Simulation summary

Formula & Space group & Case & Method & Real part of the film's complex refractive index at 201 nm & Extinction coefficient k of the film at 201 nm \\
\hline
NiTaO4 & I41md & gap: HSE06, wavelength: 201, period: 104, width: 31, height: 156 & r2SCAN with the gap of HSE06, with independent particles & 2.42 & 1.40 \\